Simulation summary

formula	symmetry	method	energy above hull [meV/atom]	cohesive energy [eV/atom]	states at Fermi level [per eV per atom]	unenhanced Sommerfeld coefficient [mJ/(mol K²)]	density [g/cm³]
Cs2KMnAs2	Ibam, #72	r2SCAN+rVV10	52	2.57	0.24	3.42	4.14